At the r2SCAN meta-GGA level, ZnAu₁₂Ag₃ (space group P4/mmm) shows an energy above hull of 6 meV/atom, a cohesive energy of 3.27 eV/atom, a states at Fermi level of 0.27 per eV per atom, an unenhanced Sommerfeld coefficient of 10.2 mJ/(mol K²), a density of 16.58 g/cm³ and a formation energy with spin-orbit coupling of -0.077 eV/atom. According to r2SCAN meta-GGA, CaAgAuSn (space group F-43m) has an energy above hull of 137 meV/atom, a cohesive energy of 3.37 eV/atom, a states at Fermi level of 0.26 per eV per atom, an unenhanced Sommerfeld coefficient of 2.48 mJ/(mol K²), a density of 8.98 g/cm³ and a formation energy with spin-orbit coupling of -0.462 eV/atom. According to r2SCAN meta-GGA, Zr4In2CO (space group P-3m1) has an energy above hull of 100 meV/atom, a cohesive energy of 5.90 eV/atom, a states at Fermi level of 0.49 per eV per atom, an unenhanced Sommerfeld coefficient of 9.28 mJ/(mol K²) and a density of 7.23 g/cm³. According to r2SCAN meta-GGA, PdNi₃Zr₂HfAs₄ (space group Pm) has an energy above hull of 38 meV/atom, a cohesive energy of 5.14 eV/atom, a states at Fermi level of 0.14 per eV per atom, an unenhanced Sommerfeld coefficient of 3.6 mJ/(mol K²), a density of 8.55 g/cm³ and a formation energy with spin-orbit coupling of -0.844 eV/atom.